- rutile (titanium dioxide), complex of a missing Ti atom and a H interstitial defect: HSE06 (remark: sensitive to the host's soft mode) metastable transition level above valence band (-1/-2) 1.35 eV, metastable transition level below conduction band (-1/-2) 2.03 eV, metastable transition level above valence band (-2/-3) 0.29 eV, metastable transition level below conduction band (-2/-3) 3.09 eV
- wurtzite gallium nitride (space group #186), complex of Sc on the Ga site and a F interstitial defect: HSE06 (remark: Sc_Ga–F_i can rearrange into a lower defect) metastable transition level above valence band (0/-1) 0.51 eV, metastable transition level below conduction band (0/-1) 2.69 eV
- o-hafnium oxide (space group #29), complex of La on the Hf site and Ta on the Hf site: HSE06 metastable transition level above valence band (-1/-2) 5.29 eV, metastable transition level below conduction band (-1/-2) 0.79 eV, metastable transition level above valence band (-2/-3) 5.23 eV, metastable transition level below conduction band (-2/-3) 0.85 eV
- cubic Y2O3 (space group Ia-3), Si on Y's site next to interstitial O: r²SCAN (remark: the host may rearrange around Si_Y–O_i(+3)) metastable transition level above valence band (+3/+2) -0.04 eV
- zircon-type hafnium silicate, complex of Ti on the Hf site and a H interstitial defect: HSE06 metastable transition level above valence band (0/-1) 5.78 eV, metastable transition level below conduction band (0/-1) 1.46 eV, metastable transition level above valence band (-1/-2) 4.71 eV, metastable transition level below conduction band (-1/-2) 2.53 eV
- HZO (space group #7), complex of Al on the Hf site and Y on the Zr site, ordered mixed crystal: r²SCAN metastable transition level above valence band (-1/-2) 0.58 eV
- periclase (magnesium oxide), complex of Al on the Mg site and F on the O site: HSE06 metastable transition level above valence band (+2/+1) 6.03 eV, metastable transition level below conduction band (+2/+1) 0.52 eV, metastable transition level above valence band (+1/0) 5.80 eV, metastable transition level below conduction band (+1/0) 0.74 eV
- tetragonal germanium dioxide, complex of As on the Ge site and N on the O site: r²SCAN (remark: As_Ge–N_O(+4) has rearranged away from the named sites; As_Ge–N_O(+4) may not be converged) metastable transition level above valence band (+5/+4) -0.93 eV, metastable transition level above valence band (+4/+3) -0.41 eV
- monoclinic ZrO2 (space group P21/c), Hf on Zr's site next to interstitial O: PBE0 metastable transition level above valence band (+2/+1) 1.40 eV, metastable transition level above valence band (+1/0) 1.34 eV
- beta-Si3N4 (space group P63/m), Si on N's site next to interstitial H: HSE06 metastable transition level above valence band (-1/-2) 3.99 eV, metastable transition level below conduction band (-1/-2) 1.78 eV
- IGZO (space group #10), complex of N on the O site and W on the In site, ordered mixed crystal: HSE06 metastable transition level above valence band (+4/+3) 2.07 eV, metastable transition level below conduction band (+4/+3) 0.91 eV
- zircon (ZrSiO4), complex of F on the O site and P on the Si site: r²SCAN (remark: some electrons of F_O–P_Si(-4) may be the host's own) metastable transition level above valence band (-3/-4) 4.75 eV
- w-aluminum nitride, complex of C on the N site and a H interstitial defect: r²SCAN metastable transition level above valence band (+3/+2) -0.76 eV, metastable transition level above valence band (-1/-2) 2.73 eV
- 4H-silicon carbide, complex of P on the Si site and an O interstitial defect: HSE06 metastable transition level above valence band (+1/0) 2.93 eV, metastable transition level below conduction band (+1/0) 0.21 eV, metastable transition level above valence band (0/-1) 1.61 eV, metastable transition level below conduction band (0/-1) 1.53 eV
- β-gallium oxide (space group #12), complex of Be on the Ga site and N on the O site: r²SCAN metastable transition level above valence band (0/-1) 0.97 eV
- zincblende gallium phosphide, complex of N on the P site and a missing P atom: HSE06 (remark: N_P–v_P(-3) can rearrange into a lower defect; N_P–v_P can rearrange into a lower defect) metastable transition level above valence band (-2/-3) 1.96 eV, metastable transition level below conduction band (-2/-3) 0.27 eV